Simulation summary

r2SCAN+rVV10 run on tetragonal Pd5SbSe2 (#139) finished: volume = 18 Å^3/atom
PET-OMAD-S+D3(BJ) (machine-learned potential) run on BiSbTe3 (P21/m) finished: volume = 31 Å^3/atom